| Compound | Symmetry | Method | Result |
|---|---|---|---|
| BaCa2Pt2 | I4/mmm, #139 | r²SCAN | Ca quadrupolar coupling constant CQ (absolute value) 0.319 MHz; highest nuclear quadrupole resonance frequency of calcium 0.068 MHz |
| Ba5Bi2O2 | C2/m | r²SCAN+rVV10 | O quadrupolar coupling constant CQ (absolute value) 0.658 MHz; highest nuclear quadrupole resonance frequency of oxygen 0.190 MHz |
| KAlSnS4 | I-4, #82 | r²SCAN+rVV10 | S quadrupolar coupling constant CQ (absolute value) 21.5 MHz; highest nuclear quadrupole resonance frequency of sulfur 11.5 MHz |
| TlYZnSe3 | Cmcm, #63 | r²SCAN+rVV10 | Zn quadrupolar coupling constant CQ (absolute value) 10.2 MHz; highest nuclear quadrupole resonance frequency of zinc 3.03 MHz |
| Hf6MnGa2 | P-62m, #189 | r²SCAN | Ga quadrupolar coupling constant CQ (absolute value) 36.5 MHz; highest nuclear quadrupole resonance frequency of gallium 18.2 MHz |
| Mg3RhIr2In3 | P-62m | r²SCAN | In quadrupolar coupling constant CQ (absolute value) 272 MHz; highest nuclear quadrupole resonance frequency of indium 44.1 MHz |
| Nb2GaC MAX phase | - | r²SCAN | Ga quadrupolar coupling constant CQ (absolute value) 56.4 MHz; highest nuclear quadrupole resonance frequency of gallium 28.2 MHz; C-site Vzz 0.09 ×10²¹ V/m²; asymmetry parameter of the electric field gradient at C 0.00 |
| SrAuScTe3 | Cmcm, #63 | r²SCAN+rVV10 | Sc quadrupolar coupling constant CQ (absolute value) 9.43 MHz; highest nuclear quadrupole resonance frequency of scandium 1.93 MHz |
| Ca2RuInN | P4/mmm, #123 | r²SCAN | Ru quadrupolar coupling constant CQ (absolute value) 162 MHz; highest nuclear quadrupole resonance frequency of ruthenium 48.7 MHz; In-site Vzz -5.59 ×10²¹ V/m²; asymmetry parameter of the electric field gradient at In 0.00; In quadrupolar coupling constant CQ (absolute value) 104 MHz; highest nuclear quadrupole resonance frequency of indium 17.4 MHz |
| Ni2Pd8Zn | C2/m, #12 | r²SCAN | Zn quadrupolar coupling constant CQ (absolute value) 3.15 MHz; highest nuclear quadrupole resonance frequency of zinc 0.926 MHz |
| La2Ir5Ge4 | Fmmm, #69 | r²SCAN | Ge quadrupolar coupling constant CQ (absolute value) 44.0 MHz; highest nuclear quadrupole resonance frequency of germanium 6.89 MHz |
| PuSe2IBr | P-1, #2 | r²SCAN+rVV10 | Br quadrupolar coupling constant CQ (absolute value) 63.6 MHz; highest nuclear quadrupole resonance frequency of bromine 35.4 MHz |